PBE predicts that the (0001) surface plane of lonsdaleite-type tin (H-passivated thin film, t = 7.6 Å) (remark: doubtful: it includes the strain energy of another functional's geometry) has a surface energy γ relative to the bulk crystal and gas-phase H$_{2}$ of 0.378 J m-2.
rSCAN gives the (010) surface plane of ordered Sn$_{0.25}$Si$_{0.75}$ [Fmm2] (H-passivated thin film, t = 9.6 Å) (remark: doubtful: it includes the strain energy of another functional's geometry) a surface energy γ relative to the bulk crystal and gas-phase H$_{2}$ of 0.270 J m-2.